Calculated properties

Q: What does r2SCAN+D3(BJ) give for monoclinic arsenic triselenide (under biaxial strain of +1.5% in the (010) plane)?
A: The energy relative to the unstrained cell is 2.676 meV/atom and the mean in-plane stress, positive in tension is 1.056 GPa.

Task: estimate the r2SCAN+rVV10 with HSE06 band edges result for interstitial S in wurtzite CdS (P63mc) (in the growth that favours it most).
Answer: formation energy with Fermi level in mid gap 1.47 eV

Q: What does r2SCAN+rVV10 give for cubic YPd₃(111) grown on monoclinic Ta₂O₅(100) (remark: this method failed a lab check: work of separation)?
A: The work of separation is 1.39 J/m².

Q: What does r²SCAN give for the (010) surface of SrSeO4 (P21/c)?
A: The surface energy is 0.38 J/m².